Simulation summary

RbNaZnS2 (space group C2/c) by DFT-PBEsol => unit cell volume 499.3 Å³, number of atoms in the cell 20
PbSn2HgTe4 (space group Pmmm) by DFT-PBEsol => unit-cell volume 245.0 Å³, number of formula units Z 1